[r2SCAN meta-GGA] ordered SrMg₀.₇₅Zn₀.₂₅ in P4/mmm: hull distance = 42 meV atom⁻¹, cohesive energy of the solid = 1.79 eV/atom, electronic density of states at the Fermi level N(EF) = 0.81 per eV per atom, band-structure Sommerfeld coefficient γ_band = 3.80 mJ/(mol K²), ρ = 2.91 g/cm3
[PBEsol+DMFT] CoNiZnZr in F222, (110) plane strained biaxially by +1.5%: γ = 8.392 mJ/(mol K²)
[PET-OMAD-S (machine-learned potential)] Al₄N₃P in Cm: softest optical mode frequency at q = 0 (negative if unstable) = 149.6 cm^-1, isotropically averaged linear thermal expansion coefficient (TEC) at room temperature = 3.457 ppm/K, Grüneisen parameter at room temperature = 0.669, heat capacity at room temperature under constant pressure = 140.64 J/(mol K), standard entropy at 298.15 K = 113.76 J/(mol K)
[r2SCAN meta-GGA] Pd2CuZn3 in P-3m1: hull distance = 23 meV atom⁻¹, cohesive energy of the solid = 3.16 eV/atom, electronic density of states at the Fermi level N(EF) = 0.29 per eV per atom, band-structure Sommerfeld coefficient γ_band = 4.08 mJ/(mol K²), ρ = 9.67 g/cm3
[r2SCAN+rVV10, harmonic] ordered Cd₀.₈Zn₀.₂Te in R3m, element: Te: upper-to-lower edge frequency ratio of the lowest phonon band gap (r2SCAN, 1 if no gap) = 1, r2SCAN zero-point vibrational energy = 19.6 meV atom⁻¹, DFT (r2SCAN) vibrational entropy at T = 298 K = 93.0 J/(mol K), r2SCAN Te-projected mean phonon frequency ⟨ω⟩ = 109 cm^-1, ⟨F⟩_Te (r²SCAN) = 108 N/m, square root of the one-axis MSD of tellurium atoms at 0 K calculated with the r²SCAN functional = 0.0426 Å
[r2SCAN meta-GGA] Ag₂BaGaSn in P4/nmm: hull distance = 65 meV atom⁻¹, cohesive energy of the solid = 3.12 eV/atom, electronic density of states at the Fermi level N(EF) = 0.54 per eV per atom, band-structure Sommerfeld coefficient γ_band = 6.35 mJ/(mol K²), ρ = 7.17 g/cm3, ΔEf with SOC = -0.349 eV/atom
[r2SCAN+U] Ba2FeO3F in P4/nmm: phonon entropy Sph(50 K) = 15.4 J/(mol K), phonon entropy Sph(100 K) = 56.0 J/(mol K), phonon entropy Sph(200 K) = 131.6 J/(mol K), phonon entropy Sph(298 K) = 188.3 J/(mol K), phonon entropy Sph(600 K) = 301.0 J/(mol K), phonon entropy Sph(1000 K) = 388.5 J/(mol K)
[PBEsol+DMFT] Co₂Sn₃ in P3̄m1, same cell size and shape as Co₂In₃: γ = 7.835 mJ/(mol K²)
[r2SCAN meta-GGA] NbMo in Cmmm: softest optical mode frequency at q = 0 (negative if unstable) = 196.8 cm^-1, isotropically averaged linear thermal expansion coefficient (TEC) at room temperature = 5.779 ppm/K, Grüneisen parameter at room temperature = 1.653, heat capacity at room temperature under constant pressure = 47.76 J/(mol K), standard entropy at 298.15 K = 59.02 J/(mol K)
[r2SCAN meta-GGA] Co₃La₂ in Fdd2: hull distance = 112 meV atom⁻¹, cohesive energy of the solid = 4.35 eV/atom, electronic density of states at the Fermi level N(EF) = 0.46 per eV per atom, band-structure Sommerfeld coefficient γ_band = 5.40 mJ/(mol K²), ρ = 7.48 g/cm3
[r2SCAN+U] InNiO₃ in R3c: hull distance = 83 meV atom⁻¹, electronic density of states at the Fermi level N(EF) = 0.14 per eV per atom, band-structure Sommerfeld coefficient γ_band = 1.70 mJ/(mol K²), ρ = 6.92 g/cm3
[PBEsol+DMFT] Nb2VAu in Ama2: γ = 31.876 mJ/(mol K²)